{"formula": "YIn3O6", "sg": "R3", "xc": "SevenNet-0 (machine-learned potential)", "cell volume V (hexagonal axes) [Å³]": 411.8, "number of formula units Z": 3}
{"formula": "LaY3Rh3PtSbTe3", "sg": "R3m, no. 160", "xc": "r2SCAN+rVV10", "cell volume V (hexagonal axes) [Å³]": 850.7, "number of atoms in the cell": 36}
{"formula": "SrCa(O2)2", "sg": "C2, no. 5", "xc": "r2SCAN+rVV10", "cell volume V [Å³]": 163.8, "number of formula units Z": 2, "volume per atom [Å³]": 13.65}
{"formula": "CaSn", "sg": "Cmcm, no. 63", "xc": "LDA", "cell volume V [Å³]": 225.0, "number of atoms in the cell": 8}
{"formula": "Ba2SrCaAu", "sg": "P4/mmm", "xc": "r2SCAN", "cell volume V [Å³]": 256.4, "number of atoms in the cell": 5}
{"formula": "CdZn4S5", "sg": "R3m, no. 160", "xc": "Stillinger-Weber (force field)", "cell volume V (hexagonal axes) [Å³]": 621.7, "number of formula units Z": 3, "volume per atom [Å³]": 20.72}
{"formula": "LaInGa", "sg": "P6_3/mmc, no. 194", "xc": "PBEsol", "cell volume V [Å³]": 148.8, "number of formula units Z": 2}
{"formula": "K2AlGaTe4", "sg": "I-42m", "xc": "LDA", "cell volume V (16 atoms) [Å³]": 477.0}
{"formula": "BiSeI", "sg": "P2_1/m, no. 11", "xc": "LDA", "cell volume V [Å³]": 199.3, "number of atoms in the cell": 6}
{"formula": "Zr3TiO8", "sg": "Amm2, no. 38", "xc": "MACE-MPA-0+D3(BJ) (machine-learned potential)", "cell volume V [Å³]": 268.6, "number of atoms in the cell": 24}
{"formula": "Sc3CdC", "sg": "Pm-3m", "xc": "vdW-DF-cx", "cell volume V [Å³]": 92.19, "number of formula units Z": 1, "volume per atom [Å³]": 18.44}
{"formula": "CuIn3", "sg": "C2/m, no. 12", "xc": "MACE-MPA-0 (machine-learned potential)", "cell volume V [Å³]": 183.6, "number of formula units Z": 2}